Computed values

Formula & Space group & Case & Functional & Result \\
\hline
Cd$_4$LaY & F-43m, no. 216 & - & HSE06 & DOS within ~0.2 eV of E$_F$ 0.593 states/eV per atom \\
CuZn3 & Cmcm & - & r2SCAN & worst-axis resistivity scaling figure of merit ρ$_0$ × λ 9.27 ×10⁻¹⁶ Ω m² \\
Cu$_2$Al$_2$Te$_3$S & C2, no. 5 & at 600 K & r2SCAN+rVV10 & median free path of the heat carriers 80 nm; median heat-carrier speed 2.3 km s⁻¹; κ-weighted median phonon relaxation time 33 ps \\
Ba$_7$Sb$_3$O$_2$ & I4/mmm, no. 139 & - & r2SCAN+rVV10 & cell volume per atom 33.9 Å³ per atom \\